r2SCAN meta-GGA gives CsCl-type CsI a unit cell volume (Z = 1) of 98.04 Å³. BEEF-vdW gives MgCdPd3Si (space group R3m) a unit cell volume (hexagonal axes) of 304.3 Å³ and a number of atoms in the cell of 18. r2SCAN meta-GGA predicts that Sr2MgRuO6 (space group Fm-3m) has a unit cell volume of 484.4 Å³ and a number of atoms in the cell of 40. SCAN+rVV10 gives PdSnSe4 (space group C2/m) a unit cell volume of 281.3 Å³ and a number of formula units Z of 2. DFT (PBE) gives Cu6PbGa (space group Pmm2) a unit cell volume of 117.0 Å³ and a number of atoms in the cell of 8. r²SCAN+U predicts that ZnAlCrO4 (space group Imma) has a unit cell volume of 276.4 Å³ and a number of formula units Z of 4. MS2 gives L10 VPt a unit cell volume of 27.74 Å³ and a number of formula units Z of 1. SevenNet-0 (machine-learned potential) predicts that NbNi4 (space group I4/m) has a unit cell volume (Z = 2) of 120.2 Å³. r2SCAN meta-GGA predicts that TiPt12In3 (space group P4/mmm) has a unit cell volume (Z = 1) of 254.1 Å³ and a volume per atom of 15.88 Å³. MACE-MPA-0 (machine-learned potential) gives AlGaO3 (space group P63/mmc) a unit cell volume of 101.0 Å³ and a number of atoms in the cell of 10. rev-vdW-DF2 gives AuTlI4 (space group P21/c) a unit cell volume (12 atoms) of 478.0 Å³ and a volume per atom of 39.84 Å³. r2SCAN meta-GGA gives KAuSb (space group Cmcm) a unit cell volume (24 atoms) of 843.6 Å³ and a volume per atom of 35.15 Å³. r2SCAN meta-GGA gives Zr2Pd3In (space group P-3m1) a unit cell volume of 219.5 Å³ and a number of atoms in the cell of 12. PET-OMAD-S (machine-learned potential) gives HfAu4 (space group I4/m) a unit cell volume (10 atoms) of 173.1 Å³ and a volume per atom of 17.31 Å³. OFR2 gives SrPtAs2 (space group P2/m) a unit cell volume (Z = 1) of 92.52 Å³ and a volume per atom of 23.13 Å³. PET-OMat-S (machine-learned potential) predicts that PtCu2Al3 (space group P-3m1) has a unit cell volume of 82.59 Å³ and a number of formula units Z of 1. rigid-ion Morse (force field) gives ZrSiO4 (space group F-43m) a unit cell volume of 585.0 Å³, a number of formula units Z of 4 and a volume per atom of 24.38 Å³. r2SCAN meta-GGA gives TaRuCu (space group I4mm) a unit cell volume (Z = 2) of 86.83 Å³ and a volume per atom of 14.47 Å³. r²SCAN+SOC predicts that Rb2BiSbO4 (space group C2) has a unit cell volume (Z = 2) of 338.7 Å³. SCAN predicts that NbTi2W3N6 (space group P3m1) has a unit cell volume of 120.1 Å³ and a number of atoms in the cell of 12. r²SCAN+rVV10 gives GeNbCl5F3 (space group P-1) a unit cell volume of 477.8 Å³ and a number of formula units Z of 2. r2SCAN meta-GGA gives Y3MgIn2 (space group P-3m1) a unit cell volume (6 atoms) of 159.5 Å³ and a volume per atom of 26.58 Å³. PET-OMAD-S (machine-learned potential) predicts that NbCoSi (space group F-43m) has a unit cell volume of 172.9 Å³ and a number of atoms in the cell of 12. DFT (PBE) predicts that AuCuSnBi (space group P3m1) has a unit cell volume (4 atoms) of 91.92 Å³.